Calculations on Cu3Au-type CrPt3 with r2SCAN yield an electron occupation of the 3d subshell per chromium atom of 4.9, a Cr 3d-band center vs. E_F (occupied states) of -2.09 eV, an electron occupation of the 5d subshell per platinum atom of 8.9 and a Pt 5d-band center vs. E_F (occupied states) of -3.67 eV.

Calculations on hexagonal YbCN3H3 [No. 176] with r2SCAN yield an electron occupation of the 5d subshell per ytterbium atom of 0.9, an Yb 5d-band center vs. E_F (occupied states) of -6.31 eV, an electron occupation of the 4f subshell per ytterbium atom of 13.9, an Yb 4f-band center vs. E_F (occupied states) of -0.15 eV, an electron occupation of the 2p subshell per carbon atom of 1.7 and a C 2p-band center vs. E_F (occupied states) of -9.42 eV.